DFT results

Boltzmann equation in r2SCAN, with Te's mass set to 32.1 predicts that sulvanite Cu3NbTe4 in P-43m (temperature: 300, mass of: Te, mass: 32.1) has a share of the lattice thermal conductivity that is tunnelling between modes at 300 K by the Boltzmann equation in r2SCAN, with one element's mass changed of 0.65 %, a share of the heat-carrying phonons' scattering that is by four-phonon collisions at 300 K by the Boltzmann equation in r2SCAN, with one element's mass changed of 14.0 %, a free path beyond which half of the heat is carried at 300 K by the Boltzmann equation in r2SCAN, with one element's mass changed of 148.3 nm, a lattice thermal conductivity along a at 300 K by the Boltzmann equation in r2SCAN, with one element's mass changed of 9.45 W/(m K), a lattice thermal conductivity along b at 300 K by the Boltzmann equation in r2SCAN, with one element's mass changed of 9.45 W/(m K) and a lattice thermal conductivity along c at 300 K by the Boltzmann equation in r2SCAN, with one element's mass changed of 9.45 W/(m K). r2SCAN gives the Ti3Cu4Al2(11-20) surface in P-3m1 (thickness t = 8.5 Å) a density of states within about 0.2 eV of the Fermi level of 0.470 states/eV per atom, a spin polarisation near the Fermi level of 4.48 % and a largest spin moment on one atom of 0.994 μB. r2SCAN shifted to the HSE06 gap+SOC predicts that Na2Pb3Te4 in C2/m has a refractive index at long wavelengths of 3.40, an electronic permittivity of 11.5, a refractive index at 589 nm of 4.35, a birefringence at long wavelengths of 0.859, a birefringence at 589 nm of 1.423 and an onset of direct absorption at 1 per μm of 1.27 eV. r2SCAN gives Hf3Zn2Al4 in C2/m an elastic constant (C11) of 256 GPa, an elastic constant (C12) of 68.1 GPa, an elastic constant (C13) of 42.4 GPa, an elastic constant (C22) of 240 GPa, an elastic constant (C23) of 70.0 GPa and an elastic constant (C33) of 250 GPa. r2SCAN predicts that MgCr2Te4 in Fd-3m has a shear modulus of 23 GPa and a Young's modulus of 59 GPa. r2SCAN gives Cr 2p in YCrB4 in Pbam (reference: chromium, in space group 229) a binding energy from the Fermi level of 574.23 eV, a binding energy shift of -0.03 eV, an initial state part of the shift of -0.28 eV and a screening part of the shift of 0.25 eV. r2SCAN+rVV10 predicts that RbCaScCl6 in P-31c has a bulk over shear modulus of 2.55, a longitudinal sound speed of 3.31 km/s, a transverse sound speed of 1.68 km/s, a mean sound speed of 1.89 km/s, a Debye temperature of 179 K and a minimum lattice thermal conductivity of 0.38 W/(m K). r2SCAN gives HfTiO4 in P1 (remark: signs depend on the cell's orientation) a second-harmonic coefficient (d16) of -0.38 pm/V, a second-harmonic coefficient (d31) of 0.11 pm/V, a second-harmonic coefficient (d14) of -0.04 pm/V and a second-harmonic coefficient (d32) of 0.02 pm/V. r2SCAN+SOC predicts that the Hf2WSi2(100) surface in P4/mbm (thickness t = 13.2 Å) (remark: doubtful: it includes the strain energy of another functional's geometry) has a surface energy of 2.77 J/m². r2SCAN gives SrAg6Ga2 in P4/mmm an interband ε2 (3 eV) of 4.1 and an interband ε2 (5 eV) of 4.3. r2SCAN predicts that the In3GaO6(111) surface in Ia-3 has a surface energy of 0.96 J/m². EAM (force field) gives Pt5Cu in P-62m (remark: without LO-TO splitting) a top optical phonon of 182 cm⁻¹. HSE06 gives Li2TiN2 in P-3m1 a calculated least direct gap of 2.60 eV. HSE06 predicts that CsInAs in C2/m has a mean electron mass of 0.35 electron masses. r2SCAN+rVV10 gives CsRb3K2Bi2 in P3m1 an electrons per atom (filled shells, Bi 6s) of 1.8, a band centre from the valence band top (filled shells, Bi 6s) of -8.91 eV, an electrons per atom (filled shells, Bi 6p) of 4.7 and a band centre from the valence band top (filled shells, Bi 6p) of -0.36 eV. PBE0 gives P on Si's site next to a vacancy of O in HfSiO4 in I41/amd a transition level above valence band (+3/+1) of 2.73 eV, a transition level above valence band (+1/-1) of 6.15 eV and a transition level above valence band (-1/-3) of 6.28 eV. r2SCAN+rVV10 predicts that C13H11N3O3S in C2 has a nearest neighbours (C–H) of 1.08 Å, a nearest neighbours (C–O) of 1.21 Å, a nearest neighbours (C–N) of 1.31 Å, a nearest neighbours (C–C) of 1.35 Å and a nearest neighbours (C–S) of 1.72 Å. r2SCAN gives Fe4PdPt5 in P4/mmm a states at the Fermi level of 0.63 per eV per atom. HSE06 predicts that the BaPdTe(10-12) surface in P63/mmc (terminated by PdTe over 2 Ba, from the bulk band edges) has a surface electron affinity of 2.43 eV. r2SCAN+rVV10 with HSE06 band edges predicts that Sn substituting for Sb (Sn_Sb) in Rb2Sb2Se3S in P1 (1a (0.73, 0.26, 0.47)) has a unpaired electrons (charge +1) of 0.00, a unpaired electrons (charge 0) of 1 and a unpaired electrons (charge -1) of 0.00. r2SCAN predicts that PbTmCuSe3 in Pnma has a mean Bader basin volume (Pb) of 24.6 Å³, a mean Bader basin volume (Tm) of 14.9 Å³, a mean Bader basin volume (Cu) of 14.0 Å³ and a mean Bader basin volume (Se) of 29.7 Å³. r2SCAN gives Ti4CoGe in P4/mcc a log moment slope with log volume of 3.50 and a hydrostatic bulk modulus of 136 GPa. HSE06 gives RbSiF5 in P212121 a calculated band gap of 9.84 eV. r2SCAN+rVV10 gives InS in P-6m2 an exfoliation energy of 15.5 meV/Å², an exfoliation energy of 50 meV/atom, a layer ionisation energy of 6.67 eV and a layer electron affinity of 4.36 eV.